ZrSbSe in Immm; PBEsol; unit cell volume: 271.3 Å³; number of atoms in the cell: 12
TiMoC in R3m; PBE; unit cell volume (hexagonal axes, 9 atoms): 115.2 Å³; volume per atom: 12.80 Å³
Ge11Si18As3 in P1; r2SCAN; unit cell volume (Z = 1): 683.5 Å³; volume per atom: 21.36 Å³
delta-Sb₂Te; r2SCAN+rVV10; unit cell volume (Z = 3): 286.2 Å³; volume per atom: 31.80 Å³
DyMg₃ in Fm3̄m; r2SCAN; unit cell volume (16 atoms): 387.4 Å³
B₄N₃P in Amm2; vdW-DF-cx; unit cell volume: 117.5 Å³; number of atoms in the cell: 16; volume per atom: 7.342 Å³
HfMoN2 in P-6m2; MACE-MPA-0 (machine-learned potential); unit cell volume: 49.72 Å³; number of atoms in the cell: 4
NaCaNi2N2 in P42/nnm; r2SCAN; unit cell volume (12 atoms): 171.8 Å³; volume per atom: 14.32 Å³
Na₃ICl₂ in C2/c; PBE; unit cell volume (Z = 4): 778.1 Å³
MgHgTe₂ in Imma; r2SCAN; unit cell volume: 898.3 Å³; number of atoms in the cell: 32
CuAlO(AsO4) in Pnma; r2SCAN+U; unit cell volume (32 atoms): 353.0 Å³
full-Heusler HfNi2Sn in Fm-3m; LDA; unit cell volume: 229.1 Å³; number of atoms in the cell: 16
TiPdRhGa in I4̄m2; HSE06; unit cell volume: 114.4 Å³; number of atoms in the cell: 8
PtZn2 in P-3m1; CHGNet 0.3.0 (machine-learned potential); unit cell volume (3 atoms): 45.82 Å³
K₃NaTe₂O₆ in P3̄; MACE-MPA-0 (machine-learned potential); unit cell volume: 230.7 Å³; number of formula units Z: 1; volume per atom: 19.22 Å³
Nb4Pt in Fmmm; PBEsol; unit cell volume (20 atoms): 339.0 Å³